{"formula": "Na2 Ni2 Np1 Te4", "sg": "C2/m, monoclinic", "xc": "r²SCAN+rVV10", "N(EF) including spin-orbit coupling [per eV per atom]": 0.48}
{"formula": "K2Mn(SeO4)2·2H2O", "sg": "P-1, triclinic", "xc": "r²SCAN+U", "electron DOS effective mass [m₀]": 0.57, "300 K effective density of conduction-band states NC [per cm³]": 1.1e+19, "energy separation to the next conduction band of the same spin [eV]": 1.12, "effective mass (holes) [m₀]": 43, "hole density-of-states effective mass [m₀]": 18, "hole effective density of states (Nv) at 300 K [per cm³]": 1.9e+21}
{"formula": "B1 N4 P1 Si1", "sg": "R3, rhombohedral", "xc": "r²SCAN+D4", "calculated max. energy gap near EF [eV]": 4.806, "calculated ε(lowest unoccupied) − ε(highest occupied) [eV]": 4.806}
{"formula": "Ca1 Mg1 O4 Sn1", "sg": "Imma, orthorhombic", "xc": "r²SCAN + spin-orbit coupling", "valence-band spin splitting [meV]": 0.00, "α (VB spin splitting) [eV Å]": 0.00, "SOC-induced conduction-band spin splitting [meV]": 0.00, "spin-splitting parameter α of the conduction band [eV Å]": 0.00}
{"formula": "Pt2RhIn", "sg": "I4/mmm", "xc": "r²SCAN", "density of states at the Fermi level [per eV per atom]": 0.74}
{"formula": "Cr2 Fe3 O24 P6 Sn1", "sg": "P1, triclinic", "xc": "r²SCAN+U", "spontaneous magnetization [T]": 0.15, "spin polarisation P(EF) [%]": 7}
{"formula": "Ga4Al2P5Sb", "sg": "P3m1", "case": "on the lattice of Ga4Al2As5Sb", "xc": "HSE", "frequency of the lowest Γ-point optical mode (negative values denote imaginary frequencies) [cm^-1]": 45.24}
{"formula": "Au1 Ge1 In2 Sr1", "sg": "I4mm, tetragonal", "xc": "r²SCAN", "dimensionless electron–phonon coupling (EPC) strength λ": 0.32, "percentage of the electron-phonon coupling constant λ from the three lowest branches [%]": 34, "Tc [K]": 0.00, "superconducting critical temperature Tc (anisotropic calculation) [K]": 0.00, "electronic heat capacity coefficient renormalised by electron-phonon coupling [mJ/(K² mol of formula units)]": 3.3, "Fermi-level density of states g(EF) summed over spin [per eV per atom]": 0.21}